Computed values

r2SCAN shifted to the HSE06 gap predicts that NaAg2IrCl6 (R-3) has a RI (long-wavelength limit) of 1.94, an electronic contribution to the dielectric constant of 3.78, a refractive index n (λ = 589 nm) of 2.00, an optical birefringence (λ → ∞) of 0.085, an optical anisotropy Δn (589 nm) of 0.098 and an Abbe's number of 24.
r2SCAN+rVV10 shifted to the HSE06 gap gives monoclinic C<sub>12</sub>H<sub>10</sub>CdN<sub>2</sub>O<sub>8</sub> (P2/c, no. 13) a RI (long-wavelength limit) of 1.83, an electronic contribution to the dielectric constant of 3.34, a refractive index n (λ = 589 nm) of 1.89, an optical birefringence (λ → ∞) of 0.308, an optical anisotropy Δn (589 nm) of 0.355 and an Abbe's number of 15.
r2SCAN+rVV10 shifted to the HSE06 gap gives monoclinic Rb<sub>6</sub>Br<sub>2</sub>Cl<sub>3</sub>F (C2/m, no. 12) a RI (long-wavelength limit) of 1.56, an electronic contribution to the dielectric constant of 2.42, a refractive index n (λ = 589 nm) of 1.57, an optical birefringence (λ → ∞) of 0.004, an optical anisotropy Δn (589 nm) of 0.005 and an Abbe's number of 47.
r2SCAN shifted to the HSE06 gap predicts that triclinic K<sub>2</sub>Zn(H<sub>2</sub>P<sub>2</sub>O<sub>7</sub>)<sub>2</sub>·2H<sub>2</sub>O (P-1, no. 2) has a RI (long-wavelength limit) of 1.52, an electronic contribution to the dielectric constant of 2.30, a refractive index n (λ = 589 nm) of 1.53, an optical birefringence (λ → ∞) of 0.046, an optical anisotropy Δn (589 nm) of 0.047 and an Abbe's number of 86.
r2SCAN shifted to the HSE06 gap predicts that orthorhombic CaScF<sub>5</sub> (Immm, no. 71) has a RI (long-wavelength limit) of 1.41, an electronic contribution to the dielectric constant of 2.00, a refractive index n (λ = 589 nm) of 1.42, an optical birefringence (λ → ∞) of 0.028, an optical anisotropy Δn (589 nm) of 0.029 and an Abbe's number of 87.
r2SCAN shifted to the HSE06 gap predicts that wolframite-type GaTaO<sub>4</sub> (P2/c, no. 13) has a RI (long-wavelength limit) of 2.09, an electronic contribution to the dielectric constant of 4.35, a refractive index n (λ = 589 nm) of 2.13, an optical birefringence (λ → ∞) of 0.089, an optical anisotropy Δn (589 nm) of 0.096 and an Abbe's number of 37.
r2SCAN+rVV10 shifted to the HSE06 gap predicts that monoclinic Li<sub>2</sub>BaThBr<sub>8</sub> (P2/m, no. 10) has a RI (long-wavelength limit) of 1.81, an electronic contribution to the dielectric constant of 3.29, a refractive index n (λ = 589 nm) of 1.85, an optical birefringence (λ → ∞) of 0.054, an optical anisotropy Δn (589 nm) of 0.062 and an Abbe's number of 28.
r2SCAN+rVV10 shifted to the HSE06 gap predicts that orthorhombic Sr<sub>2</sub>HgAsP (Cmc2<sub>1</sub>, no. 36) has a RI (long-wavelength limit) of 3.18, an electronic contribution to the dielectric constant of 10.1, a refractive index n (λ = 589 nm) of 3.63, an optical birefringence (λ → ∞) of 0.141, an optical anisotropy Δn (589 nm) of 0.140 and a direct absorption edge (α = 1 μm⁻¹) of 1.07 eV.